When ZrCd in No. 129 is calculated with DFT (r2SCAN), the reflectance at 450 nm is 53 %, the reflectance at 550 nm is 58 %, the reflectance at 633 nm is 54 % and the reflectance at 650 nm is 54 %.
When YbPd2Si2 in No. 139 is calculated with DFT (r2SCAN), the reflectance at 450 nm is 44 %, the reflectance at 550 nm is 57 %, the reflectance at 633 nm is 65 % and the reflectance at 650 nm is 64 %.
When hcp Pb is calculated with DFT (r2SCAN), the reflectance at 450 nm is 79 %, the reflectance at 550 nm is 72 %, the reflectance at 633 nm is 69 % and the reflectance at 650 nm is 68 %.
When La2IrAgZn in P21/m is calculated with DFT (r2SCAN), the reflectance at 450 nm is 46 %, the reflectance at 550 nm is 51 %, the reflectance at 633 nm is 53 % and the reflectance at 650 nm is 53 %.
We ran DFT (r2SCAN) on Y2Pd3PtIn2 in No. 156 and found that its reflectance at 450 nm is 38 %, its reflectance at 550 nm is 41 %, its reflectance at 633 nm is 56 % and its reflectance at 650 nm is 59 %.
When ZrPd7 in No. 139 is calculated with DFT (r2SCAN), the reflectance at 450 nm is 56 %, the reflectance at 550 nm is 65 %, the reflectance at 633 nm is 64 % and the reflectance at 650 nm is 63 %.
We ran DFT (r2SCAN) on Sr2MgAg2Zn in No. 72 and found that its reflectance at 450 nm is 73 %, its reflectance at 550 nm is 73 %, its reflectance at 633 nm is 71 % and its reflectance at 650 nm is 71 %.
We ran r2SCAN+rVV10 on La3PS2 in P-3m1 and found that its reflectance at 450 nm is 23 %, its reflectance at 550 nm is 16 %, its reflectance at 633 nm is 7 % and its reflectance at 650 nm is 7 %.
We ran DFT (r2SCAN) on Y2Pd3AlSi4 in No. 115 and found that its reflectance at 450 nm is 46 %, its reflectance at 550 nm is 49 %, its reflectance at 633 nm is 47 % and its reflectance at 650 nm is 47 %.
When Co2Ni5Cu in Immm is calculated with DFT (r2SCAN), the reflectance at 450 nm is 64 %, the reflectance at 550 nm is 68 %, the reflectance at 633 nm is 69 % and the reflectance at 650 nm is 70 %.
When TiNi2Cu in Pmmn is calculated with DFT (r2SCAN), the reflectance at 450 nm is 55 %, the reflectance at 550 nm is 58 %, the reflectance at 633 nm is 59 % and the reflectance at 650 nm is 58 %.
When Pd7Pt2Bi2 in No. 44 is calculated with DFT (r2SCAN), the reflectance at 450 nm is 61 %, the reflectance at 550 nm is 64 %, the reflectance at 633 nm is 66 % and the reflectance at 650 nm is 67 %.